Calculations on the calcium nickel phosphide Ca3Ni2P3 (Cmcm, no. 63) with DFT-r2SCAN yield an elastic stiffness C44 of 53.7 GPa, an elastic stiffness C55 of 62.2 GPa and an elastic stiffness C66 of 39.9 GPa.